DFT results

Calculations on Cu5O2(SeO3)2Cl2 (P21/c) with r²SCAN shifted to the HSE06 gap yield a static refractive index n(0) of 2.04, an ε_∞ of 4.16, a RI at 589 nm of 2.13, a long-wavelength birefringence of 0.081, a double refraction for 589 nm light of 0.113 and a V_d of 13.